Computed values

At the r2SCAN level, Nb3Mo13 (Pm-3m) shows a bulk modulus K of 256 GPa.

At the PBEsol level, TaPdCu (P-6m2) shows a Debye temperature derived from elastic moduli of 321.6 K.

At the r2SCAN+rVV10 shifted to the HSE06 gap level, C11H12N4O (C2/c) shows a refractive index nearly perpendicular to (100) at a wavelength of 589 nm of 1.84, a refractive index along the b axis at 589 nm of 1.85 and a n(589 nm) at 7° from c of 1.91.

According to r2SCAN, MgNi6Ga6 (Immm) has a free-carrier plasma frequency of 4.15 eV, a r.m.s. Fermi speed of 4.26 ×10⁵ m/s, a resistivity–mean free path product (ρλ) of 13.9 ×10⁻¹⁶ Ω m², a lowest free-carrier plasma energy of 2.80 eV, an ω_p,max of 5.57 eV and a ρλ product along the best axis of 8.59 ×10⁻¹⁶ Ω m².